Calculated properties

Q: What does r²SCAN+U give for Fe3(P2O7)2 (#14)?
A: The lowest optical phonon frequency is 114 cm-1.